BaNiSn2 intermetallic (space group R-3m, No. 166) by r²SCAN → interband contribution to ε2 at 0.5 eV 19, interband contribution to ε2 at 0.75 eV 23, interband contribution to ε2 at 1 eV 15, interband contribution to ε2 at 1.25 eV 12, interband contribution to ε2 at 1.5 eV 11, interband contribution to ε2 at 2 eV 8.0
rubidium platinum uranium sulfide Rb2Pt3US6 (space group Fmmm, No. 69), (011) surface, top layer 2 S, then RbS, from the bulk band edges by HSE06 → surface electron affinity χ 3.64 eV